Computed values

Within HSEsol, BaAlSiN3 in P21 (remark: without LO-TO splitting) is found to have a highest optical phonon frequency at Γ of 969 cm-1. Within PET-OMat-S+D3(BJ) (machine-learned potential), CsKS in F-43m (remark: without LO-TO splitting) is found to have a highest optical phonon frequency at Γ of 146 cm-1. Within r2SCAN, KN5 in Pnma, No. 62 (remark: without LO-TO splitting) is found to have a highest optical phonon frequency at Γ of 1259 cm-1. Within r2SCAN, BaMgH4 in Cmcm (remark: has imaginary modes; without LO-TO splitting) is found to have a highest optical phonon frequency at Γ of 1476 cm-1. Y2HfO5 in C2/c, No. 15 was studied in r2SCAN (remark: without LO-TO splitting), where its highest optical phonon frequency at Γ equals 717 cm-1. Sn9Si in R3m was studied in PET-MAD-S 1.6 (machine-learned potential) (remark: without LO-TO splitting), where its highest optical phonon frequency at Γ equals 312 cm-1. Within r2SCAN, BiInO2 in P6_3/mmc, No. 194 (remark: has imaginary modes; without LO-TO splitting) is found to have a highest optical phonon frequency at Γ of 531 cm-1. Within PET-OMat-S (machine-learned potential), AgCuCdSiSe4 in I-4 (remark: without LO-TO splitting) is found to have a highest optical phonon frequency at Γ of 383 cm-1. BaSrScSbO6 in R3, No. 146 was studied in PBEsol (remark: without LO-TO splitting), where its highest optical phonon frequency at Γ equals 764 cm-1. Within r²SCAN+rVV10, Na4La3CeS8 in R-3m, No. 166 (remark: without LO-TO splitting) is found to have a highest optical phonon frequency at Γ of 268 cm-1. Within HSE06, MoCuO4 in Cmmm, No. 65 (remark: without LO-TO splitting) is found to have a highest optical phonon frequency at Γ of 828 cm-1. Pd5Au in Cmmm, No. 65 was studied in PBEsol (remark: without LO-TO splitting), where its highest optical phonon frequency at Γ equals 215 cm-1.